SevenNet-0 (machine-learned potential) predicts that Hf3ScAs2 in P-4m2 has a volume of the conventional unit cell (6 atoms) of 115.7 Å³.